First-principles data

Formula, Space group, Theory, Result
BaCu3Te3, P63/m, r2SCAN+rVV10, number of electrons in occupied 5p states per Te atom 4.9; occupied Te 5p band centre relative to EF -2.86 eV
MnIr2Ga4, R-3m, r²SCAN, number of electrons in occupied 4p states per Ga atom 2.2; occupied Ga 4p band centre relative to EF -4.34 eV
NdMn6Ge6, P6/mmm, r²SCAN, number of electrons in occupied 5d states per Nd atom 2.7; occupied Nd 5d band centre relative to EF -3.11 eV; number of electrons in occupied 3d states per Mn atom 5.9; occupied Mn 3d band centre relative to EF -2.08 eV; number of electrons in occupied 4s states per Ge atom 1.4; occupied Ge 4s band centre relative to EF -8.87 eV
Sr5BiNi2O10, I4/mmm, r2SCAN+U, number of electrons in occupied 6s states per Bi atom 1.7; occupied Bi 6s band centre relative to EF -9.60 eV; number of electrons in occupied 6p states per Bi atom 1.5; occupied Bi 6p band centre relative to EF -3.57 eV; number of electrons in occupied 3d states per Ni atom 8.0; occupied Ni 3d band centre relative to EF -3.69 eV
Sc9Sn3N2, P-3m1, r²SCAN, number of electrons in occupied 2p states per N atom 4.2; occupied N 2p band centre relative to EF -4.71 eV
Ni5IrGe2, Pbam, r²SCAN, number of electrons in occupied 4p states per Ge atom 3.0; occupied Ge 4p band centre relative to EF -5.11 eV
LaY5Ag4, P4/mmm, r²SCAN, number of electrons in occupied 5d states per La atom 2.5; occupied La 5d band centre relative to EF -0.84 eV; number of electrons in occupied 4f states per La atom 0.1; occupied La 4f band centre relative to EF -0.45 eV; number of electrons in occupied 4d states per Y atom 2.1; occupied Y 4d band centre relative to EF -1.65 eV
Sr3Pd4Ge4, Immm, r²SCAN, number of electrons in occupied 4d states per Pd atom 9.4; occupied Pd 4d band centre relative to EF -3.30 eV; number of electrons in occupied 4s states per Ge atom 1.5; occupied Ge 4s band centre relative to EF -8.67 eV; number of electrons in occupied 4p states per Ge atom 3.2; occupied Ge 4p band centre relative to EF -2.67 eV
USnN, P4/nmm, r²SCAN, number of electrons in occupied 5p states per Sn atom 2.5; occupied Sn 5p band centre relative to EF -2.43 eV; number of electrons in occupied 2p states per N atom 3.7; occupied N 2p band centre relative to EF -4.04 eV
ScZr2NbO, P4/mmm, r²SCAN, number of electrons in occupied 3d states per Sc atom 1.7; occupied Sc 3d band centre relative to EF -1.91 eV; number of electrons in occupied 4d states per Zr atom 3.0; occupied Zr 4d band centre relative to EF -1.68 eV; number of electrons in occupied 4d states per Nb atom 4.3; occupied Nb 4d band centre relative to EF -1.27 eV
WRuRhIr, Pmmm, r²SCAN, number of electrons in occupied 5d states per Ir atom 7.8; occupied Ir 5d band centre relative to EF -3.82 eV
PtSnF6, C2/m, r2SCAN+rVV10, number of electrons in occupied 2p states per F atom 5.6; centroid of the occupied F 2p PDOS (E_VBM = 0) -4.75 eV
Cs2RbYCl6, Pmmn, r2SCAN+rVV10, number of electrons in occupied 5p states per Cs atom 6.0; centroid of the occupied Cs 5p PDOS (E_VBM = 0) -6.03 eV; number of electrons in occupied 4p states per Rb atom 6.0; centroid of the occupied Rb 4p PDOS (E_VBM = 0) -8.20 eV; number of electrons in occupied 4d states per Y atom 1.6; number of electrons in occupied 3p states per Cl atom 5.6
Sr2Cu4GeSi3, P-4m2, r²SCAN, number of electrons in occupied 3p states per Si atom 3.4; occupied Si 3p band centre relative to EF -2.77 eV
Y2Cu7Al, P-4m2, r²SCAN, number of electrons in occupied 4d states per Y atom 2.2; occupied Y 4d band centre relative to EF -2.45 eV; number of electrons in occupied 3d states per Cu atom 9.7; occupied Cu 3d band centre relative to EF -3.24 eV; number of electrons in occupied 3p states per Al atom 2.6; occupied Al 3p band centre relative to EF -3.15 eV
FrIn(SO4)2, C2/m, r²SCAN, number of electrons in occupied 2p states per O atom 4.9; centroid of the occupied O 2p PDOS (E_VBM = 0) -2.69 eV
La3Au2Al7, R-3m, r²SCAN, number of electrons in occupied 5d states per La atom 2.3; occupied La 5d band centre relative to EF -2.12 eV; number of electrons in occupied 4f states per La atom 0.2; occupied La 4f band centre relative to EF -1.50 eV; number of electrons in occupied 5d states per Au atom 9.6; occupied Au 5d band centre relative to EF -5.56 eV
CuAlZrS4, Imma, r²SCAN, number of electrons in occupied 3d states per Cu atom 9.7; centroid of the occupied Cu 3d PDOS (E_VBM = 0) -1.62 eV; number of electrons in occupied 3p states per Al atom 1.7; number of electrons in occupied 4d states per Zr atom 2.5; number of electrons in occupied 3p states per S atom 4.7; centroid of the occupied S 3p PDOS (E_VBM = 0) -3.44 eV
LaPd4Sb, Cmmm, r²SCAN, number of electrons in occupied 5s states per Sb atom 1.5; occupied Sb 5s band centre relative to EF -10.59 eV; number of electrons in occupied 5p states per Sb atom 3.4; occupied Sb 5p band centre relative to EF -4.16 eV
BaCu3In2, Cmcm, r²SCAN, number of electrons in occupied 5p states per In atom 2.7; occupied In 5p band centre relative to EF -2.78 eV
BaIrGe, P213, r²SCAN, number of electrons in occupied 4p states per Ge atom 3.1; occupied Ge 4p band centre relative to EF -2.94 eV
Ti4C2P, Cmcm, r²SCAN, number of electrons in occupied 3d states per Ti atom 2.9; occupied Ti 3d band centre relative to EF -2.55 eV; number of electrons in occupied 2p states per C atom 3.4; occupied C 2p band centre relative to EF -3.41 eV; number of electrons in occupied 3p states per P atom 3.9; occupied P 3p band centre relative to EF -4.23 eV
SrMnAsO6, P312, r2SCAN+U, number of electrons in occupied 2p states per O atom 4.9; occupied O 2p band centre relative to EF -2.45 eV
Sr5Cu2N4, P4/ncc, r²SCAN, number of electrons in occupied 3d states per Cu atom 9.5; centroid of the occupied Cu 3d PDOS (E_VBM = 0) -2.70 eV; number of electrons in occupied 2p states per N atom 4.7; centroid of the occupied N 2p PDOS (E_VBM = 0) -1.69 eV